DFT results

rhombohedral AgCrTe₂ [R3m, no. 160] / PET-OMat-S (machine-learned potential) / cell volume V (hexagonal axes) 317.4 Å³ / number of formula units Z 3 / volume per atom 26.45 Å³
orthorhombic MnCrFeO₄ [Imma, no. 74] / PBE+U / cell volume V 319.2 Å³ / number of atoms in the cell 28
rhombohedral GdAlO₃ [R3̄c, no. 167] / PBEsol / cell volume V (hexagonal axes, 30 atoms) 306.8 Å³
orthorhombic MgNiO₃ [Pnma, no. 62] / SevenNet-0 (machine-learned potential) / cell volume V (Z = 4) 188.6 Å³
cubic Lu₃ZrSe₄ [Pm3̄m, no. 221] / r2SCAN / cell volume V (8 atoms) 173.5 Å³
CsY2CAs [P4mm] / PBEsol / cell volume V 168.1 Å³ / number of atoms in the cell 5 / volume per atom 33.61 Å³
tetragonal Sr₂GaNbO₆ [P4/mmm, no. 123] / PET-OMat-S (machine-learned potential) / cell volume V 129.9 Å³ / number of formula units Z 1
orthorhombic Ti₃NiPd₂Ge₃ [Amm2, no. 38] / LDA / cell volume V 258.6 Å³ / number of formula units Z 2